Simulation summary

r2SCAN run on La2MnAu3Ge4 (space group P-4m2) finished: heat of formation = -0.65 eV per atom
r2SCAN+rVV10 run on CdZr₂N (space group Cmcm) finished: heat of formation = -1.15 eV per atom